- TiTaC2 [R3m]: DFT-LDA cell volume (hexagonal axes, Z = 3) 157.2 Å³
- CaLaH5 [P4/mmm]: GGA-PBEsol volume of the conventional unit cell (7 atoms) 79.10 Å³
- MnFePd3Co3 [P2/m]: PET-OMat-S (machine-learned potential) volume of the unit cell 105.2 Å³, number of formula units Z 1
- TiGe2N4 [Imma]: r²SCAN unit cell volume (28 atoms) 287.0 Å³
- ordered In0.5Ga0.25Al0.25O [P-3m1]: MACE-MPA-0 (machine-learned potential) unit cell volume 103.8 Å³, number of atoms in the cell 8
- ScIrCoAl [I-4m2]: vdW-DF3-opt1 unit cell volume 111.5 Å³, number of formula units Z 2
- Mn2NCl [P-4m2]: GGA-PBEsol unit cell volume (Z = 1) 56.81 Å³
- Tb11Rh4Cd9 [Cmmm]: r²SCAN unit cell volume 1142 Å³, number of atoms in the cell 48, volume per atom 23.80 Å³
- LiPb [Amm2]: r²SCAN conventional cell volume 94.38 Å³, number of formula units Z 2
- Ra2LuBiO6 [Fm-3m]: r2SCAN+rVV10 cell volume V (Z = 4) 636.8 Å³
- CdHg2In3Sb3S3 [Cm]: MACE-MPA-0 (machine-learned potential) volume of the unit cell (Z = 2) 769.4 Å³
- Ti2NbMoCu2 [Pmma]: r²SCAN conventional cell volume 179.2 Å³, number of formula units Z 2, volume per atom 14.93 Å³